| Formula | Space group | Functional | D(E) averaged from about 0.2 eV below to about 0.2 eV above EF [states/eV per atom] | Average band velocity magnitude at EF [10⁵ m/s] | VRH shear modulus G [GPa] | VRH Young's modulus [GPa] | Elastic constant C11 [GPa] | Elastic constant C12 [GPa] | lab value |
|---|---|---|---|---|---|---|---|---|---|
| hcp Sc | P63/mmc | PBEsol | 1.937 | 2.357 | 34.45 | 86.10 | 106.7 | 38.97 | shear modulus 29.4 GPa (α, hcp, 300 K), Young's modulus 75.5 GPa (hcp, polycrystal, 296 K), C11 99.3 GPa (single crystal), C12 39.7 GPa (hexagonal, single crystal, 298 K) |